Calculated properties

Crystal & Space group & Functional & Relative total energy (I-42d phase taken as zero) [meV atom⁻¹] \\
\hline
ZnSnAs2 & P-4m2, #115 & r2SCAN & 4.68 \\